ruthenium in Fm-3m by DFT (PBE) -> cell volume V (4 atoms) 55.57 Å³
Hf2Ti3CN4 in C2/m by PET-OMat-S (machine-learned potential) -> unit cell volume 214.0 Å³, number of formula units Z 2
Be2(BO3)(OH) in Pbca by DFT (r2SCAN) -> cell volume V (64 atoms) 524.2 Å³, volume per atom 8.190 Å³
Ge2 Hf1 O8 Si1 in Pmmm by vdW-DF3-opt2 -> unit cell volume 120.0 Å³, number of atoms in the cell 12, volume per atom 10.00 Å³